Computed values

Within r²SCAN, triclinic VPd5Pt5 in #1 is found to have a μ_0M of 0.001 T and a P(E_F) of -27 %.